Task: estimate the BEEF-vdW result for tetragonal Ca₄CdAs (No. 123).
Answer: unit cell volume 201.5 Å³ and number of atoms in the cell 6

Task: estimate the MACE-MPA-0 (machine-learned potential) result for orthorhombic Pb₄Se₂STe (No. 65).
Answer: unit cell volume 492.4 Å³ and number of atoms in the cell 16